Simulation summary

Formula, Space group, System, Theory, Remark, Result, lab value
monoclinic AgCuSe, #12, -, DFT (r2SCAN), -, hull distance 8 meV atom⁻¹; cohesive energy 3.24 eV/atom; total DOS at the Fermi energy 0.05 per eV per atom; Sommerfeld constant without mass enhancement 0.33 mJ/(mol K²); ρ 6.93 g/cm3, AgCuSe (eucairite): density 7.887 g/cm³ (X-ray density)
tetragonal V3Te2, #139, -, r²SCAN+DMFT at 600 K with a fixed double counting, -, magnetic-ion contribution to the states at the poorer edge of the DMFT gap (0 if there is no gap or a wide band sets it) 0.00 %; electronic heat capacity coefficient by DMFT 11.85 mJ/(mol K²), -
WRu3, P-6m2, -, DFT (r2SCAN), -, Cv (T = 50 K) 23.6 J/(mol K); Cv (T = 100 K) 62.4 J/(mol K); Cv (T = 200 K) 88.0 J/(mol K); Cv (T = 298 K) 94.0 J/(mol K); Cv (T = 600 K) 98.4 J/(mol K); Cv (T = 1000 K) 99.2 J/(mol K), -
monoclinic La6Rh3Cu, #11, -, DFT (r2SCAN), -, hull distance 43 meV atom⁻¹; cohesive energy 4.91 eV/atom; total DOS at the Fermi energy 0.61 per eV per atom; Sommerfeld constant without mass enhancement 14.5 mJ/(mol K²); ρ 6.82 g/cm3, -
amorphous In85Zn15 oxide, -, -, r²SCAN+rVV10, a learned potential made the glass, lattice vibrational entropy at 300 K 2.75 k_B per atom; zero-point energy (ZPE) 59.1 meV atom⁻¹, -
orthorhombic LuNiC2, #38, -, r²SCAN+DMFT at 600 K with a fixed double counting, -, magnetic-ion contribution to the states at the poorer edge of the DMFT gap (0 if there is no gap or a wide band sets it) 0.00 %; electronic heat capacity coefficient by DMFT 2.28 mJ/(mol K²), -
triclinic AuInHfO5, #1, -, "PET-MAD, harmonic, at constant volume, on a structure that the potential relaxed and DFT didn't", -, MLIP harmonic C_V(298 K) 154.4 J/(mol K), -
orthorhombic Bi2CuS4, #62, -, r²SCAN+rVV10, -, hull distance 128 meV atom⁻¹; cohesive energy 3.35 eV/atom; total DOS at the Fermi energy 0.62 per eV per atom; Sommerfeld constant without mass enhancement 10.15 mJ/(mol K²); ρ 5.80 g/cm3; formation energy per atom including spin-orbit coupling -0.187 eV/atom, -
orthorhombic Y2MoO6, #19, -, "r²SCAN, quasi-harmonic to first order, at constant pressure, with the electrons' part, if any", -, heat capacity at constant pressure at 300 K (r2SCAN) 173.7 J/(mol K), -
orthorhombic PbPa2F11, #72, -, DFT (r2SCAN), -, hull distance 25 meV atom⁻¹; cohesive energy 5.57 eV/atom; total DOS at the Fermi energy 0.56 per eV per atom; Sommerfeld constant without mass enhancement 18.5 mJ/(mol K²); ρ 5.52 g/cm3; formation energy per atom including spin-orbit coupling -3.749 eV/atom, -
orthorhombic Sr2AuAl3, #69, -, DFT (r2SCAN), -, hull distance 64 meV atom⁻¹; cohesive energy 3.39 eV/atom; total DOS at the Fermi energy 0.55 per eV per atom; Sommerfeld constant without mass enhancement 7.80 mJ/(mol K²); ρ 4.70 g/cm3; formation energy per atom including spin-orbit coupling -0.438 eV/atom, -
tetragonal AgBiW2O8, #82, -, DFT (r2SCAN), -, vibrational entropy at 50 K 44 J/(mol K); vibrational entropy at 100 K 115 J/(mol K); vibrational entropy at 200 K 229 J/(mol K); vibrational entropy at 298 K 314 J/(mol K); vibrational entropy at 600 K 494 J/(mol K); vibrational entropy at 1000 K 640 J/(mol K), -
Sc6C2S, P-31m, -, DFT (r2SCAN), -, hull distance 50 meV atom⁻¹; cohesive energy 5.55 eV/atom; total DOS at the Fermi energy 0.70 per eV per atom; Sommerfeld constant without mass enhancement 14.76 mJ/(mol K²); ρ 3.17 g/cm3, -
V2AlB6, P6/mmm, -, "r²SCAN, harmonic, at constant volume", -, r²SCAN-calculated harmonic lattice heat capacity C_v at 298 K 135.0 J/(mol K), -
orthorhombic LiSCN, #62, -, r²SCAN+rVV10, -, Cv (T = 50 K) 15.6 J/(mol K); Cv (T = 100 K) 38.8 J/(mol K); Cv (T = 200 K) 62.8 J/(mol K); Cv (T = 298 K) 74.4 J/(mol K); Cv (T = 600 K) 87.2 J/(mol K); Cv (T = 1000 K) 93.6 J/(mol K), -
monoclinic NbPtS2Se2, #6, at 4 GPa, PBEsol+DMFT, -, Sommerfeld parameter γ 6.786 mJ/(mol K²), -
hexagonal ZrNiAs, #194, -, PBEsol+DMFT, -, Sommerfeld parameter γ 6.051 mJ/(mol K²), -
monoclinic NaP4N7, #15, -, DFT (r2SCAN), -, Cv (T = 50 K) 13 J/(mol K); Cv (T = 100 K) 49 J/(mol K); Cv (T = 200 K) 118 J/(mol K); Cv (T = 298 K) 168 J/(mol K); Cv (T = 600 K) 245 J/(mol K); Cv (T = 1000 K) 276 J/(mol K), -
orthorhombic Y3AuN, #63, -, DFT (r2SCAN), -, hull distance 64 meV atom⁻¹; cohesive energy 5.26 eV/atom; total DOS at the Fermi energy 0.53 per eV per atom; Sommerfeld constant without mass enhancement 6.20 mJ/(mol K²); ρ 7.38 g/cm3; formation energy per atom including spin-orbit coupling -1.164 eV/atom, -
trigonal Ta2VSnSe8, #156, -3% uniaxial strain along [11-20], PBEsol+DMFT, -, Sommerfeld parameter γ 25.14 mJ/(mol K²), -
orthorhombic PdSe2, -, -, r²SCAN+rVV10, -, vibrational entropy at 50 K 15.3 J/(mol K); vibrational entropy at 100 K 40.8 J/(mol K); vibrational entropy at 200 K 81.3 J/(mol K); vibrational entropy at 298 K 108.6 J/(mol K); vibrational entropy at 600 K 159.3 J/(mol K); vibrational entropy at 1000 K 197.4 J/(mol K), -
rhombohedral W3Te4, #148, -, r²SCAN+rVV10, -, hull distance 43 meV atom⁻¹; cohesive energy 5.08 eV/atom; total DOS at the Fermi energy 0.33 per eV per atom; Sommerfeld constant without mass enhancement 5.46 mJ/(mol K²); ρ 9.81 g/cm3; formation energy per atom including spin-orbit coupling -0.043 eV/atom, -
trigonal SnTaMoS6, #156, at 1.5 GPa, PBEsol+DMFT, -, Sommerfeld parameter γ 7.281 mJ/(mol K²), -
Ti2CF2, P-3m1, "sheet, 1 layer", PBEsol+DMFT, -, Sommerfeld parameter γ 6.340 mJ/(mol K²), -
Ti3Co4Al, P4/mmm, -, DFT (r2SCAN), -, hull distance 17 meV atom⁻¹; cohesive energy 5.06 eV/atom; total DOS at the Fermi energy 0.38 per eV per atom; Sommerfeld constant without mass enhancement 7.20 mJ/(mol K²); ρ 6.56 g/cm3, -
tetragonal CrWB2, #109, -, PBEsol+DMFT, -, Sommerfeld parameter γ 5.488 mJ/(mol K²), -
rhombohedral Am6HfO12, #148, -, DFT (r2SCAN), -, hull distance 0.0 meV atom⁻¹; cohesive energy 6.18 eV/atom; total DOS at the Fermi energy 0.55 per eV per atom; Sommerfeld constant without mass enhancement 24.7 mJ/(mol K²); ρ 10.98 g/cm3; formation energy per atom including spin-orbit coupling -3.399 eV/atom, -
tetragonal NbV3Mo4, #123, -, DFT (r2SCAN), -, hull distance 28 meV atom⁻¹; cohesive energy 5.47 eV/atom; total DOS at the Fermi energy 0.60 per eV per atom; Sommerfeld constant without mass enhancement 11.36 mJ/(mol K²); ρ 8.77 g/cm3, -
amorphous (ZrO2)0.913(Al2O3)0.087, -, -, r²SCAN+rVV10, a learned potential made the glass, lattice vibrational entropy at 300 K 2.15 k_B per atom; zero-point energy (ZPE) 71.5 meV atom⁻¹, -
CaBiCr2O6, Pmn21, -, r²SCAN+U, -, hull distance 36 meV atom⁻¹; total DOS at the Fermi energy 0.16 per eV per atom; Sommerfeld constant without mass enhancement 3.8 mJ/(mol K²); ρ 6.73 g/cm3; formation energy per atom including spin-orbit coupling -2.213 eV/atom, -
Ni3Cu13, Amm2, -, DFT (r2SCAN), -, hull distance 27 meV atom⁻¹; cohesive energy 4.01 eV/atom; total DOS at the Fermi energy 0.45 per eV per atom; Sommerfeld constant without mass enhancement 17.1 mJ/(mol K²); ρ 9.27 g/cm3, -
tetragonal UFe8Al4, #139, -, DFT (r2SCAN), -, hull distance 83 meV atom⁻¹; cohesive energy 4.53 eV/atom; total DOS at the Fermi energy 0.58 per eV per atom; Sommerfeld constant without mass enhancement 17.8 mJ/(mol K²); ρ 7.29 g/cm3; formation energy per atom including spin-orbit coupling -0.139 eV/atom, -